| crystal | space group | case | theory | remark | result |
|---|---|---|---|---|---|
| rutile tin dioxide | - | nickel atom occupying a tin lattice site | HSE06 | - | transition level (+2/0) above E_v 0.32 eV; transition level (+2/0) below E_c 2.52 eV; acceptor level (0/−1) above E_v 1.32 eV; acceptor level (0/−1) below E_c 1.52 eV; double acceptor level (−1/−2) above E_v 1.87 eV; double acceptor level (−1/−2) below E_c 0.97 eV |
| KNdS2 | No. 166 | native potassium interstitial | DD-RSH-CAM | 4f levels left out | donor level (+1/0) above E_v 3.81 eV; donor level (+1/0) below E_c 0.06 eV |
| alpha-GaPO4 | P3121 | S on O's site, site 6c at 0.13 0.73 0.8 | r2SCAN with HSE06 band edges | - | double donor level (+2/+1) above E_v 0.55 eV; double donor level (+2/+1) below E_c 6.13 eV; donor level (+1/0) above E_v 1.64 eV; donor level (+1/0) below E_c 5.05 eV |
| ordered Sc0.25Ga0.75N | No. 8 | magnesium atom occupying a scandium lattice site | r2SCAN with HSE06 band edges | further charges may be stable | acceptor level (0/−1) above E_v 0.77 eV; acceptor level (0/−1) below E_c 2.61 eV |
| m-hafnium oxide | - | magnesium–scandium defect pair (Mg_Hf–Sc_Hf) | r2SCAN | the host may rearrange around Mg_Hf–Sc_Hf(+1) | donor level (+1/0) above E_v -0.15 eV |
| RhPSe | No. 198 | arsenic atom occupying a selenium lattice site | HSE06 | - | acceptor level (0/−1) above E_v 0.01 eV; acceptor level (0/−1) below E_c 1.84 eV |
| α-alumina | - | fluorine–titanium defect pair (F_O–Ti_Al) | HSE06 | - | double donor level (+2/+1) above E_v 3.47 eV; double donor level (+2/+1) below E_c 4.64 eV; donor level (+1/0) above E_v 5.49 eV; donor level (+1/0) below E_c 2.62 eV; transition level (0/−2) above E_v 7.52 eV; transition level (0/−2) below E_c 0.58 eV |
| SiSeS | No. 14 | nitrogen atom occupying a selenium lattice site | HSE06 | further charges may be stable | acceptor level (0/−1) above E_v 0.80 eV; acceptor level (0/−1) below E_c 2.89 eV |
| Ca4GeP4 | No. 137 | native germanium interstitial | r2SCAN with HSE06 band edges | further charges may be stable | transition level (+4/+3) above E_v 0.32 eV; transition level (+4/+3) below E_c 0.49 eV; triple donor level (+3/+2) above E_v 0.57 eV; triple donor level (+3/+2) below E_c 0.23 eV; double donor level (+2/+1) above E_v 0.70 eV; double donor level (+2/+1) below E_c 0.11 eV |
| B-tantalum pentoxide | - | chromium atom occupying a tantalum lattice site | r2SCAN with HSE06 band edges | - | donor level (+1/0) above E_v 1.59 eV; donor level (+1/0) below E_c 3.10 eV; acceptor level (0/−1) above E_v 2.04 eV; acceptor level (0/−1) below E_c 2.65 eV; double acceptor level (−1/−2) above E_v 2.26 eV; double acceptor level (−1/−2) below E_c 2.43 eV |
| SrCuScSe2S | Cmcm | Li on Sr's site | HSE06 | - | acceptor level (0/−1) above E_v 0.02 eV; acceptor level (0/−1) below E_c 1.59 eV |
| double perovskite Ba2TmNbO6 | - | oxygen vacancy | DD-RSH-CAM | further charges may be stable; 4f levels left out | double donor level (+2/+1) above E_v 4.09 eV; double donor level (+2/+1) below E_c 1.53 eV; donor level (+1/0) above E_v 4.87 eV; donor level (+1/0) below E_c 0.75 eV |
| ordered CaZr0.5Ti0.5SiO5 | No. 2 | lithium atom occupying a calcium lattice site | HSE06 | further charges may be stable | double donor level (+2/+1) above E_v 0.79 eV; double donor level (+2/+1) below E_c 4.22 eV; donor level (+1/0) above E_v 1.12 eV; donor level (+1/0) below E_c 3.90 eV; acceptor level (0/−1) above E_v 1.15 eV; acceptor level (0/−1) below E_c 3.87 eV |
| RbSmO2 | No. 166 | nitrogen atom occupying an oxygen lattice site | HSE06 | 4f levels left out | triple donor level (+3/+2) above E_v 0.24 eV; triple donor level (+3/+2) below E_c 4.69 eV; double donor level (+2/+1) above E_v 1.14 eV; double donor level (+2/+1) below E_c 3.79 eV; donor level (+1/0) above E_v 1.49 eV; donor level (+1/0) below E_c 3.44 eV |
| terbium phosphate | No. 141 | hafnium atom occupying a terbium lattice site | r2SCAN with HSE06 band edges | 4f levels left out | donor level (+1/0) above E_v 5.91 eV; donor level (+1/0) below E_c 1.97 eV; acceptor level (0/−1) above E_v 7.40 eV; acceptor level (0/−1) below E_c 0.48 eV |
| Bi3SbO7 | No. 2 | chlorine atom occupying an oxygen lattice site, Wyck. 2i, x/a = 0.47, y/b = 0.38, z/c = 0.18 | HSE06 | - | transition level (+1/−1) above E_v 2.63 eV; transition level (+1/−1) below E_c 0.90 eV |
| a-N40O20Si40 | - | fluorine in an interstitial position, site average | r2SCAN | the same calculation in HSE06 failed its lab check in oxides; a learned potential made the glass | acceptor level (0/−1) above E_v 0.43 eV |
| AgBiSnTe3 | No. 11 | tellurium vacancy, reduced coordinates (0.73, 0.25, 0.98), position 2e | HSE06 | further charges may be stable; By its imaginary polar vibration the perfect crystal would distort at 0 K, and these numbers are for the undistorted form | transition level (+2/0) above E_v 0.64 eV; transition level (+2/0) below E_c 0.25 eV |
| diamond cubic Si | Fd-3m | Sb on Si's site next to interstitial H | HSE06 | - | transition level (+2/0) above E_v 0.06 eV; transition level (+2/0) below E_c 1.09 eV |
| Ag3Sn2Ge3P6 | No. 217 | tin vacancy | r2SCAN with HSE06 band edges | further charges may be stable | acceptor level (0/−1) above E_v 0.02 eV; acceptor level (0/−1) below E_c 0.48 eV; double acceptor level (−1/−2) above E_v 0.09 eV; double acceptor level (−1/−2) below E_c 0.41 eV |
| ordered Mg0.25Hg0.75S | No. 215 | mercury antisite on the magnesium site | DD-RSH-CAM | further charges may be stable | triple donor level (+3/+2) above E_v 0.07 eV; triple donor level (+3/+2) below E_c 1.64 eV; transition level (+2/0) above E_v 0.37 eV; transition level (+2/0) below E_c 1.33 eV |
| Ag2AlBS4 | No. 82 | nickel atom occupying an aluminum lattice site | r2SCAN with HSE06 band edges | - | donor level (+1/0) above E_v 0.41 eV; donor level (+1/0) below E_c 2.82 eV; acceptor level (0/−1) above E_v 1.16 eV; acceptor level (0/−1) below E_c 2.07 eV; double acceptor level (−1/−2) above E_v 2.62 eV; double acceptor level (−1/−2) below E_c 0.60 eV |
| In3GaP4 | P-43m | Ga vacancy | r2SCAN with HSE06 band edges | - | transition level (+3/+1) above E_v 0.23 eV; transition level (+3/+1) below E_c 1.34 eV; transition level (+1/−3) above E_v 1.04 eV; transition level (+1/−3) below E_c 0.53 eV |
| scheelite LuNbO4 | I41/a | O vacancy | HSE06 | further charges may be stable | double donor level (+2/+1) above E_v 3.32 eV; double donor level (+2/+1) below E_c 2.03 eV; donor level (+1/0) above E_v 4.09 eV; donor level (+1/0) below E_c 1.26 eV |
| c-hafnium(IV) nitride | - | sulfur atom occupying a nitrogen lattice site | r2SCAN with HSE06 band edges | - | donor level (+1/0) above E_v 1.94 eV; donor level (+1/0) below E_c 0.00 eV |
| SrNb2O6 | P21/c | interstitial O | HSE06 | further charges may be stable | transition level (0/−2) above E_v 2.69 eV; transition level (0/−2) below E_c 1.84 eV |
| wurtzite GaN | P63mc | C on Ga's site next to S on N's site | HSE06 | the host may rearrange around C_Ga–S_N(0) | donor level (+1/0) above E_v 3.06 eV; donor level (+1/0) below E_c 0.14 eV |
| SrMgB2O5 | P21/c | Sr vacancy | HSE06 | - | acceptor level (0/−1) above E_v 1.11 eV; acceptor level (0/−1) below E_c 5.51 eV; double acceptor level (−1/−2) above E_v 1.36 eV; double acceptor level (−1/−2) below E_c 5.26 eV |
| Lu2Ti4O11 | No. 15 | native lutetium interstitial | HSE06 | - | triple donor level (+3/+2) above E_v 3.80 eV; triple donor level (+3/+2) below E_c 1.01 eV |
| cubic scandium oxide | No. 206 | carbon in an interstitial position | HSE06 | further charges may be stable | transition level (+4/+2) above E_v 2.66 eV; transition level (+4/+2) below E_c 3.05 eV; double donor level (+2/+1) above E_v 3.29 eV; double donor level (+2/+1) below E_c 2.42 eV; donor level (+1/0) above E_v 3.78 eV; donor level (+1/0) below E_c 1.93 eV |
| baddeleyite-type niobium oxynitride | No. 14 | carbon atom occupying a nitrogen lattice site | HSE06 | further charges may be stable | transition level (+3/−1) above E_v 1.38 eV; transition level (+3/−1) below E_c 1.38 eV |
| IGZO | No. 10 | lithium–vacancy defect pair (Li_Zn–V_Ga), ordered arrangement of the alloy atoms | r2SCAN | Li_Zn–v_Ga(0) can rearrange into a lower defect; the host may rearrange around Li_Zn–v_Ga(-1); Li_Zn–v_Ga can rearrange into a lower defect | acceptor level (0/−1) above E_v 0.75 eV |